DFT results

| crystal | symmetry | functional | volume of the conventional unit cell [Å³] | number of atoms in the cell |
|---|---|---|---|---|
| MgZr3Tc8 | P3m1 | r2SCAN meta-GGA | 201.4 | 12 |